Computed values

compound	symmetry	method	result
orthorhombic Mo$_2$Ru	Cmme	r2SCAN meta-GGA	volume of the unit cell (Z = 4) 180.5 Å³
PdPt3S3Te	Pm	GGA-PBEsol	cell volume V 161.1 Å³; number of atoms in the cell 8
monoclinic Ge$_2$N$_8$Si$_3$Sn	C2	SevenNet-0 (machine-learned potential)	cell volume 315.9 Å³; number of formula units Z 2
double perovskite InO$_6$OsSr$_2$	-	r2SCAN meta-GGA	volume of the unit cell (Z = 2) 262.8 Å³
tetragonal Ba$_2$O$_3$SSr$_2$	I4/mmm	r2SCAN meta-GGA	unit cell volume (16 atoms) 364.7 Å³; volume per atom 22.80 Å³
Cd3Hg5S8	P3m1	GGA-PBEsol	unit-cell volume (16 atoms) 404.1 Å³; volume per atom 25.26 Å³
hexagonal titanium monoarsenide	P6$_3$/mmc	r2SCAN meta-GGA	volume of the unit cell 138.2 Å³; number of formula units Z 4
trigonal Ba$_2$CrO$_6$Ru	P-3m1	r2SCAN meta-GGA	conventional cell volume 390.3 Å³; number of formula units Z 3; volume per atom 13.01 Å³
V2NiSi	P42/mmc	r2SCAN meta-GGA	cell volume V (8 atoms) 96.72 Å³; volume per atom 12.09 Å³
trigonal AtO$_6$RhSr	P312	SCAN+rVV10	unit-cell volume (Z = 1) 131.9 Å³
fcc Ir	Fm-3m	r2SCAN meta-GGA	unit cell volume 57.16 Å³; number of atoms in the cell 4; volume per atom 14.29 Å³
TiIr6Rh	Fm-3m	revTPSS	unit cell volume 449.3 Å³; number of atoms in the cell 32
cubic Cu$_4$InY	F-43m	r2SCAN-L	unit cell volume (Z = 4) 376.5 Å³
Ca2PN3	Cmce	optPBE-vdW	unit cell volume 613.5 Å³; number of atoms in the cell 48
orthorhombic InN$_2$Sc$_2$	Immm	r2SCAN meta-GGA	cell volume (10 atoms) 165.4 Å³
Na4CdAs2	R-3m	HSE06 hybrid DFT	unit cell volume (hexagonal axes, Z = 3) 602.4 Å³
orthorhombic CdMgSeTe	I2$_1$2$_1$2$_1$	r2SCAN+D3(BJ)-ATM	volume of the unit cell 486.9 Å³; number of formula units Z 4; volume per atom 30.43 Å³
orthorhombic ordered Mg$_{0.75}$Zn$_{0.25}$O	Cmmm	PET-OMat-S (machine-learned potential)	cell volume (16 atoms) 156.5 Å³; volume per atom 9.782 Å³
tetragonal BCo$_2$GeHf	I4mm	r2SCAN meta-GGA	volume of the unit cell (10 atoms) 120.2 Å³
β-copper monochloride	-	GGA-PBE	cell volume (Z = 2) 79.90 Å³
monoclinic CoGa$_6$O	P2	r2SCAN meta-GGA	cell volume (Z = 8) 974.7 Å³; volume per atom 15.23 Å³
trigonal ordered In$_{0.5}$Al$_{0.5}$P$_{0.25}$Sb$_{0.75}$	P3m1	HSE06 hybrid DFT	unit-cell volume (8 atoms) 237.5 Å³; volume per atom 29.69 Å³
B2 AgZn	-	LAK	conventional cell volume 33.80 Å³; number of atoms in the cell 2
tetragonal HgK$_2$SnTe$_4$	I-42m	DFT-LDA	unit-cell volume (Z = 2) 498.0 Å³; volume per atom 31.12 Å³